Computed values

Within PBEsol, HfSiC$_{2}$ in P3m1, No. 156 (uniaxial strain ε = +3% along [1-100]) is found to have a lowest optical phonon frequency at Γ (imaginary shown as negative) of 165.7 1/cm, a direction-averaged lattice contribution to the thermal conductivity at 300 K of 36.61 W m-1 K-1, a κ$_{L}$ (⊥ c, 300 K) of 41.94 W m-1 K-1 and an average lattice thermal conductivity of the isotopically pure crystal at 300 K of 37.38 W m-1 K-1. Within r²SCAN+U, K$_{2}$AgCoF$_{6}$ in P-1, No. 2 is found to have a formation energy from the elements of -2.38 eV per atom.